[DFT (r2SCAN)] SmAu2Zn9 (I41/amd) (remark: 4f moments left out): total magnetic moment = 0.00 μB per formula unit
[DFT (r2SCAN)] HfSn3O8 (P2/m, #10): total magnetic moment = 0.00 μB per formula unit
[r²SCAN+U] Li2FeAlO4 (C2221): total magnetic moment = 0.00 μB per formula unit
[DFT-PBEsol] W4Al3B4 (Immm, #71): total magnetic moment = 0.00 μB per formula unit
[DFT (r2SCAN)] sphalerite-type cadmium selenide: total magnetic moment = 0.00 μB per formula unit
[DFT (r2SCAN)] Sr2FeGaAsO3 (P4/nmm, #129): total magnetic moment = 0.00 μB per formula unit
[DFT (r2SCAN)] Na2CaSiO4 (P213): total magnetic moment = 0.00 μB per formula unit
[DFT-PBEsol] MnCoPdAu6 (Cm, #8) (remark: another spin order may be lower): total magnetic moment = 6.16 μB per formula unit
[DFT-PBEsol] Pt4PdNi5 (P4/mmm, #123): total magnetic moment = 5.19 μB per formula unit
[DFT (r2SCAN)] HfTiB4 (P6/mmm, #191): total magnetic moment = 0.00 μB per formula unit
[AM05] Cr2Fe (P-3m1, #164) (remark: another spin order may be lower): total magnetic moment = 2.07 μB per formula unit
[DFT (r2SCAN)] Cu4Al (P2_13, #198): total magnetic moment = 0.00 μB per formula unit
[DFT (r2SCAN)] Ti2OsIr5B (P4/nmm, #129): total magnetic moment = 0.00 μB per formula unit
[DFT (r2SCAN)] Cs3CuO3 (P-62m, #189): total magnetic moment = 0.00 μB per formula unit
[DFT (r2SCAN)] Zr8O3 (I4/mmm): total magnetic moment = 0.00 μB per formula unit
[r²SCAN+D4] SbTe (P-3m1): total magnetic moment = 0.00 μB per formula unit